Calculated properties

When triclinic C4MgN4Se4Zn (space group P-1) is calculated with r2SCAN meta-GGA, the cell volume is 289.1 Å³ and the number of formula units Z is 1.
We ran PET-OMat-S (machine-learned potential) on hexagonal Mo2N4TiV (space group P-6m2) and found that its cell volume (8 atoms) is 76.70 Å³.
We ran GGA-PBEsol on orthorhombic CuO6Ta2 (space group Imm2) and found that its cell volume (18 atoms) is 216.3 Å³.
When Zr2Zn3Al (space group Pmm2) is calculated with SG4, the cell volume is 101.7 Å³, the number of atoms in the cell is 6 and the volume per atom is 16.94 Å³.
When rhombohedral Cu3Hg2Ir (space group R-3m) is calculated with r2SCAN meta-GGA, the cell volume (hexagonal axes, 18 atoms) is 274.5 Å³ and the volume per atom is 15.25 Å³.
When Si5Ge (space group P21) is calculated with GFN1-xTB (tight binding), the cell volume (Z = 2) is 247.5 Å³ and the volume per atom is 20.63 Å³.
When orthorhombic Ca2Cd3La (space group Cmmm) is calculated with r2SCAN meta-GGA, the cell volume is 345.4 Å³, the number of atoms in the cell is 12 and the volume per atom is 28.78 Å³.
We ran HSE06 hybrid DFT on orthorhombic BaGa (space group Cmcm) and found that its cell volume is 285.6 Å³, its number of formula units Z is 4 and its volume per atom is 35.70 Å³.
When orthorhombic C2RhY (space group Amm2) is calculated with r²SCAN+D3(BJ)-ATM+SOC, the cell volume is 105.8 Å³ and the number of atoms in the cell is 8.
When CoPdNi2N (space group P4/mmm) is calculated with DFT-LDA, the cell volume is 51.13 Å³ and the number of atoms in the cell is 5.
When trigonal InSiTe3 (space group P-31m) is calculated with HSE06+D3, the cell volume (10 atoms) is 313.9 Å³.
When orthorhombic AlGaNSb (space group Pmm2) is calculated with PBE+D3, the cell volume (4 atoms) is 74.61 Å³ and the volume per atom is 18.65 Å³.
When trigonal Hg3SSe2 (space group P3m1) is calculated with WC, the cell volume (Z = 2) is 327.6 Å³.
We ran r2SCAN meta-GGA on monoclinic BaO4SnSr (space group C2/m) and found that its cell volume (Z = 4) is 437.9 Å³ and its volume per atom is 15.64 Å³.
We ran r2SCAN meta-GGA on KBC4N4 (space group I41/a) and found that its cell volume (40 atoms) is 693.2 Å³ and its volume per atom is 17.33 Å³.
We ran rigid-ion Morse (force field) on Mg5ZnO6 (space group Cmmm) and found that its cell volume is 226.8 Å³ and its number of formula units Z is 2.